Computed values

Crystal	Symmetry	Case	Theory	Remark	CBM effective mass [m_e]
AlGaS2Se	Cmc21	+1.6% biaxial strain in the (010) plane	rev-vdW-DF2	-	0.42
InVO4	Cmcm	+3% biaxial strain in the (001) plane, other dimensions held	DFT (PBEsol)	-	1.94
Cs2NaHoCl6	Fm-3m	-	r2SCAN+rVV10	-	1.50
cesium lithium neptunium oxide (Cs₂LiNp₃O₁₂)	R-3m, rhombohedral	-	DFT (r2SCAN)	-	42.00
Ba2CeThN4	P2/m	-	DFT (r2SCAN)	-	0.49
radium niobium oxide (RaNb₂O₆)	P2₁/c, monoclinic	-	DFT (r2SCAN)	-	1.90
C₈H₁₈Cl₆N₁₀P₆	P-1, triclinic	-	r2SCAN+rVV10	-	2.80
Al₆PAs₅	R3, rhombohedral	-	SCAN	doubtful	0.31